| Crystal | Symmetry | Method | Result |
|---|---|---|---|
| B<sub>2</sub>CdO<sub>4</sub> | Cccm | SevenNet-l3i5 (machine-learned potential) | volume of the unit cell (Z = 4) 278.3 Å³; volume per atom 9.941 Å³ |
| MnCo2Ga8 | Cmmm | r2SCAN | volume of the unit cell 356.2 Å³; number of atoms in the cell 22 |
| AsCTa<sub>2</sub> | R3m | r2SCAN | volume of the unit cell (hexagonal axes, Z = 3) 169.4 Å³ |
| beryllium manganese telluride (BeMn<sub>3</sub>Te<sub>4</sub>) | Cm | r2SCAN | volume of the unit cell (16 atoms) 466.0 Å³ |
| lithium cadmium indium selenide (LiCdInSe<sub>3</sub>) | Cm | LDA | volume of the unit cell 307.0 Å³; number of atoms in the cell 12 |
| Na2H2SbCl | Pm | PBE | volume of the unit cell 140.4 Å³; number of formula units Z 1; volume per atom 23.40 Å³ |
| NbSe<sub>2</sub>Te<sub>2</sub>Zr | C2/m | rVV10 | volume of the unit cell (12 atoms) 321.9 Å³ |
| palladium nickel silicide (PdNiSi<sub>4</sub>) | R-3m | MACE-MPA-0 (machine-learned potential) | volume of the unit cell (hexagonal axes) 536.6 Å³; number of formula units Z 6; volume per atom 14.91 Å³ |
| TiTa4 | R-3m | r2SCAN | volume of the unit cell (hexagonal axes) 267.4 Å³; number of formula units Z 3 |
| Sc-Co compound Sc<sub>2</sub>Co | I4/mcm | AM05 | volume of the unit cell (Z = 4) 214.8 Å³ |
| Na3MnH6 | R-3 | CHGNet 0.3.0 (machine-learned potential) | volume of the unit cell (hexagonal axes, 30 atoms) 314.8 Å³; volume per atom 10.49 Å³ |
| Bi3GaSe6 | C2/m | r2SCAN+rVV10 | volume of the unit cell 1154 Å³; number of atoms in the cell 40; volume per atom 28.85 Å³ |
| calcium lanthanum nickel germanide (CaLaNi<sub>4</sub>Ge<sub>4</sub>) | P4/mmm | MACE-MPA-0 (machine-learned potential) | volume of the unit cell (10 atoms) 171.8 Å³ |
| Sc3ZnC | Pm-3m | HSE06 | volume of the unit cell (Z = 1) 91.28 Å³ |
| C<sub>14</sub>H<sub>12</sub>Ag<sub>2</sub>N<sub>2</sub>O<sub>4</sub> | C2/c | r2SCAN+rVV10 | volume of the unit cell (136 atoms) 1318 Å³ |
| Ga2AlP3 | P3m1 | PBEsol | volume of the unit cell (Z = 2) 242.8 Å³ |